First-principles data

- V5RuSi2 (space group P-4m2): DFT-r2SCAN closest V–V contact distance 2.31 Å, shortest V–Ru bond length 2.35 Å, shortest V–Si bond length 2.59 Å